| crystal | symmetry | system | functional | remark | result |
|---|---|---|---|---|---|
| NiRh2O4 | I41md | - | r²SCAN+U | - | energy of formation -1.0 eV per atom |
| CaCo2Ga3 | Cmcm | - | DFT-r2SCAN | - | net moment 0.0 μB per atom |
| InGaCl4 | Pnma | - | r²SCAN+rVV10 | - | nearest neighbours (Ga–Cl) 2.17 Å; nearest neighbours (In–Cl) 3.12 Å |
| V3W5 | Im-3m | +1.5% biaxial strain parallel to (110) | PET-OMat-S (machine-learned potential) | - | lowest optical phonon at the zone centre (negative if imaginary) 135.9 cm⁻¹ |
| TlBS3 | P21/c | n-type carriers | HSE06+SOC | - | highest power factor over relaxation time (300 K) 7.8 ×10¹⁰ W/(m K² s); highest power factor over relaxation time (600 K) 20 ×10¹⁰ W/(m K² s); highest power factor over relaxation time (900 K) 26 ×10¹⁰ W/(m K² s) |
| Mo4RuAlN2 | P-6m2 | - | PET-MAD-S 1.6 (machine-learned potential) | without LO-TO splitting | top optical phonon 554 cm⁻¹ |
| c-BN(110)–YPt2 interface | - | - | DFT-r2SCAN | - | interface energy 3.53 J/m² |
| MnNbO3F | P21/m | - | r²SCAN+U shifted to the HSE06 gap | - | refractive index at long wavelengths 1.98; electronic permittivity 3.93; refractive index at 589 nm 2.03; birefringence at long wavelengths 0.177; birefringence at 589 nm 0.191; Abbe number 26 |
| Cu2CdGeTeS3 | Cm | cadmium vacancy (V_{Cd}), growth conditions most conducive to defect formation | r²SCAN with HSE06 band edges | - | formation energy with Fermi level in mid gap 0.83 eV |
| 4H-SiC | - | interstitial oxygen atom (O_{i}) | DFT-HSE06 | further charges may be stable | transition level above valence band (0/-2) 2.49 eV; transition level below conduction band (0/-2) 0.65 eV |
| Mn3Si | Fm-3m | - | PET-OMat-S (machine-learned potential) | without LO-TO splitting | top optical phonon 353 cm⁻¹ |
| La2PdMgSb2O2 | P-4m2 | - | PBEsol+DMFT | - | largest lasting moment of a d shell in the paramagnet 0.022 μB; largest instantaneous moment of a d shell 0.636 μB; mass enhancement of the quasiparticles 1.011 |
| AgC3N2H6S | P-1 | n-type carriers | r²SCAN+SOC | - | Seebeck coefficient at 900 K (doping 1e+18 per cm³) -668 μV/K; Seebeck coefficient at 900 K (doping 1e+19 per cm³) -470 μV/K; Seebeck coefficient at 900 K (doping 1e+20 per cm³) -274 μV/K; Seebeck coefficient at 900 K (doping 1e+21 per cm³) -97 μV/K |
| Sr2AuIn | P4/mmm | - | DFT-r2SCAN | - | width of hyperbolic range 0.00 eV; mean interband ε2 from 800 to 2500 nm 31 |
| L12 Pt3Ga | - | - | DFT-r2SCAN | - | density of states within about 0.4 eV of the Fermi level 0.569 states/eV per atom |
| monolayer Bi2Se3 on Cd(0001) | - | - | r²SCAN+rVV10 | - | unrelaxed work of separation 0.475 J/m²; spacing 3.025 Å; work function of the contact 4.035 eV; change of vacuum level on adding the sheet 0.541 eV |